Ba3SrTa2O9 (P63/mmc) was studied in r2SCAN, where its unit cell volume equals 500.6 Å³ and its number of atoms in the cell equals 30.